At the PBE+U level, Na3Fe3TiO8 (P2/m, #10) shows a volume of the conventional unit cell of 174.9 Å³, a number of atoms in the cell of 15 and a volume per atom of 11.66 Å³.
At the EAM (force field) level, Mo3Al (Immm, #71) shows a volume of the conventional unit cell (8 atoms) of 129.0 Å³.
According to r2SCAN+rVV10, AuRuF7 (P212121, #19) has a volume of the conventional unit cell (36 atoms) of 496.8 Å³.
At the HSE06+D3 level, MgNiO2 (P4/mmm, #123) shows a volume of the conventional unit cell (4 atoms) of 35.48 Å³.